Calculated properties

CaPd5Ga7 (Imm2) by r2SCAN → ΔHf -0.58 eV/atom
ZrLiAg (P4/nmm) by HSE06 → frequency of the lowest Γ-point optical mode (negative values denote imaginary frequencies) 51.07 1/cm